DFT results

Al2CO [Pna21], at 300 K; r2SCAN meta-GGA; frequency below which heat is carried (50%): 152 cm-1; frequency below which heat is carried (90%): 333 cm-1
cubic Pt₂ZrIn [Fm3̄m], (111) surface plane, In-terminated, with Pt beneath; r2SCAN meta-GGA; work function: 4.1 eV
monoclinic RhAs₂ [P2₁/c], C_As, site 4e at 0.16 0.13 0.82, in the growth that favours it most; r²SCAN with HSE06 band edges; formation energy with Fermi level at valence band top (charge 0): 3.65 eV; formation energy with Fermi level at valence band top (charge -1): 3.66 eV
rhombohedral CdGa₄Sb₄Se [R3m], V_Ga, site 3a at 0 0 0.4; HSE06 hybrid DFT; transition level above valence band (-2/-3): 0.75 eV; transition level below conduction band (-2/-3): 0.04 eV
zirconium nitride–cadmium sulfide (0001) interface; r²SCAN with HSE06 band edges (remark: this method failed a lab check: a barrier's change between two contacts on one III–V crystal; this method failed a lab check: a barrier's change between two nitrides or other such compounds on Si or Ge); electron barrier: 0.27 eV; hole barrier: 1.89 eV
tetragonal Zr₂Pd₂GaBi [I4̄2d]; r2SCAN meta-GGA; largest shear thickness coupling k2: 0.3 %; largest clamped film e31f: 0.20 C/m²; largest harvesting figure: 0.18 GPa
V5Cu [P4/mmm]; DFT-LDA; density of states within about 0.4 eV of the Fermi level: 1.282 states/eV per atom
Pt2NiAgCo8 [P2/m], +1% uniaxial strain along [010]; PET-OMat-S (machine-learned potential); volume: 12 Å³ per atom